PdCuIn4 (I422) by r²SCAN => number of electrons in occupied 5p states per In atom 1.9, band center ε_5p − E_F of occupied In states -3.68 eV
AgZn3GaS5 (P1), Al on Zn's site, site 1a at 0.5 0.34 1.0, in the growth that favours it most by r2SCAN with HSE06 band edges => formation energy E_f of the defect with charge +1 for a Fermi level at the top of the valence band -1.26 eV, formation energy E_f of the defect with charge 0 for a Fermi level at the top of the valence band 1.55 eV, formation energy E_f of the defect with charge -1 for a Fermi level at the top of the valence band 4.72 eV
Y3Ag3Bi4 (I-43d) by r2SCAN+rVV10 => bulk modulus B_0 71 GPa
Au3SbS3 (R3c), for T = 300 K by r²SCAN => lattice thermal conductivity κ_L of an individual 100 nm crystallite along the a axis 0.70 W/m-K, b-axis lattice thermal conductivity of a single 100 nm grain 0.70 W/m-K, intragranular κ_lat along the c axis (grain size 100 nm) 1.0 W/m-K